Simulation summary

Compound & Symmetry & System & Functional & Result \\
\hline
Pd$_8$Sb$_3$ & R$\bar{3}$c & - & r²SCAN & states at the Fermi level per eV per atom of its element (Pd 4d) 0.25; states at the Fermi level per eV per atom of its element (Sb 5s) 0.057; states at the Fermi level per eV per atom of its element (Sb 5p) 0.41 \\
MgInAsSe & R3m & - & SevenNet-0 (machine-learned potential) & bulk modulus 41 GPa \\
Ba$_2$CuCl$_6$ & P2$_1$/c & - & r²SCAN+rVV10 & effective density of valence states at 300 K 3.6e+20 per cm³; distance to the next valence band of its spin 0.00 eV; distance to the valence top of the other spin 0.09 eV \\
Cs$_6$H$_5$F & C2/m & - & r²SCAN+rVV10 & energy above hull 8 meV/atom; cohesive energy 2.17 eV/atom; density 3.79 g/cm³ \\
P4/mbm Nb3Si2(100) on F-43m GaN(110) & - & - & r²SCAN+rVV10 & shortest distance across 1.86 Å; interface dipole -0.954 eV \\
BaLa$_2$Se$_4$ & I$\bar{4}$2d & at T = 300 K & r²SCAN+rVV10 & lattice thermal conductivity 1.5 W/(m K); isotopically pure lattice thermal conductivity 1.5 W/(m K); lattice thermal conductivity in 100 nm grains 1.2 W/(m K); lattice thermal diffusivity 1.0 mm²/s; isochoric heat capacity 1.42 MJ/(m³ K); heat capacity weighted anharmonic linewidth percent of frequency 1.5 \\
Th5CdAs4 & R-3m & - & r²SCAN+rVV10 & bulk modulus 95 GPa \\
Mn$_5$Ti$_3$O$_{16}$ & Cm & - & r²SCAN+U & nearest neighbours (Mn–O) 1.88 Å; nearest neighbours (Ti–O) 1.90 Å \\